Simulation summary

Within EAM (force field), hexagonal TaTiPtAl₃ (No. 186) (remark: doubtful: it relaxed to a cell whose proportions differ from the given one's by over 8%) is found to have a unit cell volume of 200.2 Å³, a number of atoms in the cell of 12 and a volume per atom of 16.68 Å³. KSr3Zn2 (P4mm) was studied in PBEsol, where its unit cell volume equals 224.6 Å³ and its number of atoms in the cell equals 6. Within r²SCAN+U, Mn5V4O12 (C2/c) is found to have a cell volume V (Z = 4) of 935.8 Å³. Within LDA, L12 TiAl3 (Pm-3m) is found to have a cell volume V (Z = 1) of 59.91 Å³ and a volume per atom of 14.98 Å³. Within r2SCAN, cubic Cu₁₃TiSb₃S₁₆ (No. 218) is found to have a unit cell volume (66 atoms) of 1240 Å³. tetragonal BaPdSnSi₂ (No. 107) was studied in HSE06, where its volume of the conventional unit cell equals 222.8 Å³ and its number of formula units Z equals 2. monoclinic Nb₂Ti₂CN (No. 6) was studied in r²SCAN+D3(BJ), where its unit cell volume equals 78.33 Å³ and its number of formula units Z equals 1. hexagonal TiC (No. 186) was studied in GFN1-xTB (tight binding), where its volume of the unit cell (Z = 6) equals 127.2 Å³ and its volume per atom equals 10.60 Å³.